Computed values

When Sr2PbTiO6 (space group P21/c) is calculated with r2SCAN meta-GGA, the CB to CB+1 separation ΔE at the CBM k-point is 0.84 eV, the minimum energy spacing between the highest and second-highest valence bands near the band edge is 0.04 eV, the hole effective mass in the lightest direction is 1.03 m₀, the energy separation between the VBM and the opposite-spin valence band edge is 0.00 eV and the VB1–VB2 splitting at the VBM is 0.07 eV.
We ran r2SCAN+rVV10 on BiScO4 (space group Cmmm) and found that its CB to CB+1 separation ΔE at the CBM k-point is 4.50 eV, its minimum energy spacing between the highest and second-highest valence bands near the band edge is 0.51 eV, its hole effective mass in the lightest direction is 1.41 m₀, its highest hole effective mass in any crystal direction is 2.15 m₀, its energy separation between the VBM and the opposite-spin valence band edge is 0.00 eV and its VB1–VB2 splitting at the VBM is 0.60 eV.